We ran r2SCAN meta-GGA on Zr4Ir4Si7 (space group I4/mmm) and found that its magnetic moment is 0.00 μB per formula unit.
We ran MS-B86bl on Mn2CoPt2Pd3 (space group Amm2) (remark: another spin order may be lower) and found that its magnetic moment is 11.11 μB per formula unit.